Ca6Pd3Cu (P21/m, monoclinic) by r²SCAN -> states at the Fermi level 0.48 per eV per atom
monoclinic dibarium titanate, holes by r²SCAN + spin-orbit coupling -> Seebeck coefficient at 600 K (doping 1e+18 per cm³) 728 μV/K, Seebeck coefficient at 600 K (doping 1e+19 per cm³) 530 μV/K, Seebeck coefficient at 600 K (doping 1e+20 per cm³) 333 μV/K, Seebeck coefficient at 600 K (doping 1e+21 per cm³) 146 μV/K
CdRhPuO6 (P-31c, trigonal) by r²SCAN+U -> field gradient Vzz (Cd) -3.03 ×10²¹ V/m², field gradient's asymmetry (Cd) 0.00, field gradient Vzz (Rh) -3.56 ×10²¹ V/m², field gradient's asymmetry (Rh) 0.00, field gradient Vzz (O) -7.71 ×10²¹ V/m², field gradient's asymmetry (O) 0.58
Ca7Zr(BO3)6 (R-3, rhombohedral) by the RPA on formation and cohesion (on r²SCAN's orbitals) -> cohesive energy by the RPA 6.11 eV per atom